Simulation summary

| compound | symmetry | method | stiffness matrix element C33 [GPa] | stiffness matrix element C44 [GPa] | stiffness matrix element C66 [GPa] |
|---|---|---|---|---|---|
| Zr2InC MAX phase | P63/mmc | optB88-vdW | 219 | 72.3 | 93.1 |